First-principles data

With DFT-r2SCAN, we obtain for Rb2CaCeO4 in P2/m an average Bader volume of Rb of 23.7 Å3, an average Bader volume of Ca of 12.3 Å3, an average Bader volume of Ce of 16.3 Å3 and an average Bader volume of O of 16.4 Å3.

With DFT-r2SCAN, we obtain for cubic Ba2SnZn in Fm-3m an average Bader volume of Ba of 30.7 Å3, an average Bader volume of Zn of 34.2 Å3 and an average Bader volume of Sn of 51.2 Å3.

With DFT-r2SCAN, we obtain for Y2Zr3Sn4 in P21/c an average Bader volume of Y of 17.6 Å3, an average Bader volume of Zr of 18.0 Å3 and an average Bader volume of Sn of 33.3 Å3.

With DFT-r2SCAN, we obtain for tetragonal Al4Au3Y2Zn in P-4m2 an average Bader volume of Y of 16.5 Å3, an average Bader volume of Au of 34.0 Å3, an average Bader volume of Zn of 19.9 Å3 and an average Bader volume of Al of 9.2 Å3.

With DFT-r2SCAN, we obtain for cubic MoTaW2 in F-43m an average Bader volume of Ta of 14.3 Å3, an average Bader volume of W of 17.4 Å3 and an average Bader volume of Mo of 15.8 Å3.

Calculations on tetragonal Te2Yb in P4/nmm with r²SCAN+rVV10 yield an average Bader volume of Yb of 16.9 Å3 and an average Bader volume of Te of 35.0 Å3.

Calculations on orthorhombic CuMgO2 in Cmmm with r²SCAN+U yield an average Bader volume of Cu of 11.5 Å3, an average Bader volume of Mg of 4.6 Å3 and an average Bader volume of O of 12.8 Å3.

Calculations on tetragonal Ag2CaGe2 in I4/mmm with DFT-r2SCAN yield an average Bader volume of Ca of 14.7 Å3, an average Bader volume of Ag of 20.9 Å3 and an average Bader volume of Ge of 22.7 Å3.

Calculations on monoclinic FOTl3 in P21/m with r²SCAN+rVV10 yield an average Bader volume of Tl of 30.6 Å3, an average Bader volume of O of 14.9 Å3 and an average Bader volume of F of 14.8 Å3.

With DFT-r2SCAN, we obtain for SrGa2Al in Pnma an average Bader volume of Sr of 20.0 Å3, an average Bader volume of Ga of 27.9 Å3 and an average Bader volume of Al of 15.3 Å3.

Calculations on C12H16MgO8 in P21/c with r²SCAN+rVV10 yield an average Bader volume of Mg of 4.6 Å3, an average Bader volume of H of 5.6 Å3, an average Bader volume of C of 9.0 Å3 and an average Bader volume of O of 14.4 Å3.

With r²SCAN+rVV10, we obtain for KIn4Br5 in I4/m an average Bader volume of K of 21.3 Å3, an average Bader volume of In of 31.8 Å3 and an average Bader volume of Br of 40.5 Å3.